First-principles data

an independent-particle absorption spectrum (r2SCAN+rVV10, shifted to HSE06's gap) predicts that K2Se3 (space group Aea2) has a calculated absorption onset relative to the band gap of 0.03 eV.